Calculated properties

When ZrVSi2O7 (space group C2) (ferromagnetic order) is calculated with DFT (LDA), the net magnetization is 0.27 μ_B/atom. We ran AM05 on the Co-Rh-Al compound Co2RhAl3 (space group P4/mmm) and found that its net magnetization is 0.00 μ_B/atom. We ran r2SCAN+rVV10 on magnesium indium nitride (Mg2InN) (space group P63/mmc) and found that its net magnetization is 0.00 μ_B/atom. We ran DFT (LDA) on WCr2PtC (space group P4/mmm) (on the lattice of WCr2PtN) and found that its net magnetization is 0.00 μ_B/atom. When potassium actinium uranium sulfide (K2Ac2US6) (space group C2/m) is calculated with r2SCAN+rVV10, the net magnetization is 0.18 μ_B/atom. We ran DFT-r2SCAN on cubic Laves phase CePt2 and found that its net magnetization is 0.34 μ_B/atom. When yttrium magnesium hafnium oxide (Y2MgHfO6) (space group P21/c) is calculated with DFT-r2SCAN, the net magnetization is 0.00 μ_B/atom. We ran r2SCAN+rVV10 on Cd16O3S13 (space group P-4m2) and found that its net magnetization is 0.00 μ_B/atom. We ran DFT-r2SCAN on scandium oxide (Sc6O) (space group P-31m) and found that its net magnetization is 0.00 μ_B/atom. We ran r2SCAN+rVV10 on Sr6Zn2As2Se5 (space group R-3m) and found that its net magnetization is 0.00 μ_B/atom. When Mg2Al2FeS6 (space group C2/m) is calculated with DFT-HSE06, the net magnetization is 0.36 μ_B/atom. When lanthanum manganese germanide (LaMnGe) (space group P4/nmm) (uniaxially strained by -2% along [001]) is calculated with r2SCAN+SOC, the net magnetization is 1.11 μ_B/atom.